First-principles data

* orthorhombic ScSI (space group Pmmn, #59): HSE06 hybrid DFT theoretical smallest direct band-gap energy Eg,dir 2.62 eV
* monoclinic Sr(H₂PO₂)₂ (strontium hypophosphite) (space group C2/c, #15): r²SCAN+rVV10 theoretical smallest direct band-gap energy Eg,dir 6.05 eV
* γ-CHBr₃: HSE06 hybrid DFT theoretical smallest direct band-gap energy Eg,dir 4.83 eV
* tetragonal Rb₂O₂ (rubidium peroxide) (space group P4₂/mnm, #136): HSE06 hybrid DFT theoretical smallest direct band-gap energy Eg,dir 2.40 eV
* Pt2SiS4 (space group P4/nmm): HSE06 hybrid DFT theoretical smallest direct band-gap energy Eg,dir 2.48 eV
* rhombohedral Sm₂O₃ (samarium oxide) (space group R3̄c, #167): HSE06 hybrid DFT (remark: 4f levels left out) theoretical smallest direct band-gap energy Eg,dir 5.86 eV [experimental value: Sm2O3 (cubic, Ia-3): band gap = 5.0 eV]
* tetragonal Na₂Ba₂ZrO₅ (space group P4/mmm, #123): HSE06 hybrid DFT theoretical smallest direct band-gap energy Eg,dir 4.26 eV
* orthorhombic BeSnN₂ (space group Pna2₁, #33): HSE06 hybrid DFT theoretical smallest direct band-gap energy Eg,dir 2.56 eV
* K3TaTe4 (space group P-421c): DFT (PBE) theoretical smallest direct band-gap energy Eg,dir 1.31 eV
* triclinic CsCdAlTe₃ (space group P1, #1): r2SCAN meta-GGA theoretical smallest direct band-gap energy Eg,dir 1.51 eV
* trigonal YAg₂BiSe₄ (space group P3m1, #156): HSE06 hybrid DFT theoretical smallest direct band-gap energy Eg,dir 1.41 eV
* orthorhombic La₂MnN₃ (space group Immm, #71): r2SCAN meta-GGA theoretical smallest direct band-gap energy Eg,dir 0.33 eV